DFT results

intermetallic Fe3Ni5 (space group No. 10) by r²SCAN => unit cell volume 88.29 Å³, number of formula units Z 1, volume per atom 11.04 Å³
rhodium lithium gallium germanide Rh4LiGaGe2 (space group No. 123) by vdW-DF3-opt2 => unit cell volume (8 atoms) 106.6 Å³
Sr2Li2SiGe (space group P4mm) by r²SCAN => unit cell volume 147.0 Å³, number of formula units Z 1
Sr2Ca2AsPBr2 (space group No. 139) by PET-OMAD-S+D3(BJ) (machine-learned potential) => unit cell volume 424.0 Å³, number of formula units Z 2
SbVSe4 (space group No. 187) by PBE+D3(BJ) => unit cell volume (Z = 1) 133.4 Å³, volume per atom 22.23 Å³
BaSrAlNbO6 (space group No. 216) by r²SCAN => unit cell volume (40 atoms) 490.4 Å³
hafnium niobium carbide Hf2Nb4C3 (space group No. 12) by PET-OMat-S (machine-learned potential) => unit cell volume 269.0 Å³, number of atoms in the cell 18, volume per atom 14.95 Å³
chalcopyrite copper gallium diselenide by PET-OMAD-S (machine-learned potential) => unit cell volume (Z = 4) 343.7 Å³, volume per atom 21.48 Å³